DFT results

HgMgI₂ [P6₃/mmc] by vdW-DF3-opt2 -> unit cell volume 326.1 Å³, number of formula units Z 2, volume per atom 40.77 Å³